When Cr1 Fe1 Pt6 (space group P4/mmm, no. 123) (under biaxial strain of +0.8% in the (110) plane) is calculated with r²SCAN, the strain normal to the (110) plane is -0.964 %.